- BaRuSi (barium ruthenium silicide) (space group P4/nmm): DFT (r2SCAN) enthalpy of formation -0.62 eV per atom
- CoPt₃O₆ (cobalt platinum oxide) (space group Cmmm): r2SCAN+U enthalpy of formation -0.87 eV per atom
- YFe4Si6 (space group I-42m): DFT (r2SCAN) enthalpy of formation -0.30 eV per atom
- InCuTiCl6 (space group P312): optB86b-vdW (remark: doubtful: it includes the strain energy of another functional's geometry) enthalpy of formation -1.30 eV per atom
- Sb₂Te₅ (space group C2/m): r2SCAN+rVV10 enthalpy of formation 0.02 eV per atom
- BiAs₃Te₆ (space group R3m): HSE06+D3 enthalpy of formation -0.04 eV per atom
- Rb₄HfS₄ (rubidium hafnium sulfide) (space group I4̄2m): MS-PBEl (remark: doubtful: it includes the strain energy of another functional's geometry) enthalpy of formation -1.37 eV per atom
- MgCoAs₂O₇ (space group P2₁/c): r2SCAN+U enthalpy of formation -1.79 eV per atom
- CuSn₄ intermetallic (space group P4/nbm): optB86b-vdW (remark: doubtful: it includes the strain energy of another functional's geometry) enthalpy of formation -0.02 eV per atom
- C₅H₉NO₆S (space group P1̄): r2SCAN+rVV10 enthalpy of formation -0.70 eV per atom
- Be2SnGeP4 (space group P2221): DFT (r2SCAN) enthalpy of formation -0.30 eV per atom
- CdSe0.371S0.629 (space group F-43m), random alloy: r2SCAN+rVV10 enthalpy of formation -0.76 eV per atom
- wakefieldite (YVO₄): LAK enthalpy of formation -3.33 eV per atom
- Ca₆Au₂Sn₇ intermetallic (space group C2/m): DFT (r2SCAN) enthalpy of formation -0.70 eV per atom
- CsAu3Si2 (space group Pmmn): DFT (r2SCAN) enthalpy of formation -0.25 eV per atom
- TlCrBrCl₂ (space group P4/mmm): r2SCAN+U+rVV10 enthalpy of formation -1.17 eV per atom
- CuZn₂Au₃Si₂Te₈ (space group P2): hybrid DFT (HSE06) enthalpy of formation -0.20 eV per atom
- CeCu₆O₈I (space group Fm3̄m): DFT (r2SCAN) enthalpy of formation -1.27 eV per atom
- ordered RuOI₀.₅Br₁.₅ (space group P1): TM (remark: doubtful: it includes the strain energy of another functional's geometry) enthalpy of formation -0.67 eV per atom
- Ta₂Ir₅RuC₄ (tantalum iridium ruthenium carbide) (space group I4/mmm): DFT (r2SCAN) enthalpy of formation 0.75 eV per atom
- WTa₂V₃C₃ (tungsten tantalum vanadium carbide) (space group P3m1): r2SCAN+SOC enthalpy of formation -0.53 eV per atom
- β-PbO₂ (space group P4₂/mnm): DFT-PBEsol enthalpy of formation -0.87 eV per atom; vs expt.: formation enthalpy = -277.4 kJ/mol (plattnerite, 298.15 K)
- AuZn₅ intermetallic (space group P6̄2m): RPA@r2SCAN enthalpy of formation -0.13 eV per atom
- ordered ZnS₀.₅Se₀.₂₅Te₀.₂₅ (space group I4̄2m): DFT (LDA) enthalpy of formation -0.69 eV per atom